First-principles data

## FeAlGe in No. 131
r2SCAN results
remark: metallic, and in good metals electrons carry most of the heat
bulk over shear modulus: 1.43
longitudinal sound speed: 5.95 km/s
transverse sound speed: 3.58 km/s
mean sound speed: 3.96 km/s
Debye temperature: 477 K
minimum lattice thermal conductivity: 1.2 W/(m K)

## Nb2VSn in No. 40
r2SCAN results
remark: metallic, and in good metals electrons carry most of the heat
bulk over shear modulus: 3.02
longitudinal sound speed: 5.16 km/s
transverse sound speed: 2.48 km/s
mean sound speed: 2.78 km/s
Debye temperature: 318 K
minimum lattice thermal conductivity: 0.83 W/(m K)

## Eu2IrGa3 in No. 194
r2SCAN results
remark: metallic, and in good metals electrons carry most of the heat
bulk over shear modulus: 1.58
longitudinal sound speed: 3.85 km/s
transverse sound speed: 2.26 km/s
mean sound speed: 2.50 km/s
Debye temperature: 275 K
minimum lattice thermal conductivity: 0.64 W/(m K)

## Ba2Au3Zn4Bi in No. 115
r2SCAN results
remark: metallic, and in good metals electrons carry most of the heat
bulk over shear modulus: 3.80
longitudinal sound speed: 2.98 km/s
transverse sound speed: 1.31 km/s
mean sound speed: 1.48 km/s
Debye temperature: 153 K
minimum lattice thermal conductivity: 0.38 W/(m K)

## Zr2MnPd in No. 123
r2SCAN results
remark: metallic, and in good metals electrons carry most of the heat
bulk over shear modulus: 2.52
longitudinal sound speed: 4.64 km/s
transverse sound speed: 2.36 km/s
mean sound speed: 2.65 km/s
Debye temperature: 297 K
minimum lattice thermal conductivity: 0.74 W/(m K)

## BaNi2Ir in No. 166
r2SCAN results
remark: metallic, and in good metals electrons carry most of the heat
bulk over shear modulus: 2.76
longitudinal sound speed: 3.96 km/s
transverse sound speed: 1.96 km/s
mean sound speed: 2.20 km/s
Debye temperature: 238 K
minimum lattice thermal conductivity: 0.58 W/(m K)

## CaIr2Sn2 in No. 129
r2SCAN results
remark: metallic, and in good metals electrons carry most of the heat
bulk over shear modulus: 4.27
longitudinal sound speed: 3.94 km/s
transverse sound speed: 1.67 km/s
mean sound speed: 1.88 km/s
Debye temperature: 202 K
minimum lattice thermal conductivity: 0.52 W/(m K)

## La2ZnSi3 in No. 187
r2SCAN results
remark: metallic, and in good metals electrons carry most of the heat
bulk over shear modulus: 1.45
longitudinal sound speed: 5.42 km/s
transverse sound speed: 3.25 km/s
mean sound speed: 3.59 km/s
Debye temperature: 382 K
minimum lattice thermal conductivity: 0.85 W/(m K)

## CaPd7As2 in I4/mmm
r2SCAN results
remark: metallic, and in good metals electrons carry most of the heat
bulk over shear modulus: 3.59
longitudinal sound speed: 4.40 km/s
transverse sound speed: 1.98 km/s
mean sound speed: 2.24 km/s
Debye temperature: 259 K
minimum lattice thermal conductivity: 0.71 W/(m K)

## Mg4Pd3Cu in No. 166
r2SCAN results
remark: metallic, and in good metals electrons carry most of the heat
bulk over shear modulus: 3.02
longitudinal sound speed: 4.66 km/s
transverse sound speed: 2.23 km/s
mean sound speed: 2.51 km/s
Debye temperature: 299 K
minimum lattice thermal conductivity: 0.81 W/(m K)

## Ba5Ga5Si in No. 187
r2SCAN results
remark: metallic, and in good metals electrons carry most of the heat
bulk over shear modulus: 1.64
longitudinal sound speed: 3.36 km/s
transverse sound speed: 1.95 km/s
mean sound speed: 2.16 km/s
Debye temperature: 207 K
minimum lattice thermal conductivity: 0.42 W/(m K)

## Ti8Ge2Sb in C2/m
r2SCAN results
remark: metallic, and in good metals electrons carry most of the heat
bulk over shear modulus: 2.22
longitudinal sound speed: 5.78 km/s
transverse sound speed: 3.06 km/s
mean sound speed: 3.42 km/s
Debye temperature: 397 K
minimum lattice thermal conductivity: 1.0 W/(m K)